First-principles data

formula & symmetry & method & remark & B/G ratio & P-wave velocity V$_{P}$ [km s⁻¹] & transverse wave speed c$_{T}$ [km s⁻¹] & mean acoustic wave velocity [km s⁻¹] & Debye characteristic temperature [K] & minimum lattice thermal conductivity [W/m-K] \\
\hline
CaAuZnAl$_{2}$ & I4mm & r2SCAN & metallic, and in good metals electrons carry most of the heat & 2.15 & 4.56 & 2.45 & 2.73 & 302 & 0.72 \\